Ta$_{4}$VSi$_{3}$ (310) surface (space group No. 140) by r2SCAN meta-GGA -> surface energy per unit area 2.71 J m⁻²